Simulation summary

crystal, space group, system, theory, formation energy E_f [eV]
monoclinic Ba5CrN5, "C2/m, no. 12", "neutral Ba vacancy, 4i, frac. coords. 0.34 0 0.01, μ_Ba at the Ba-rich limit", r2SCAN+rVV10, 2.6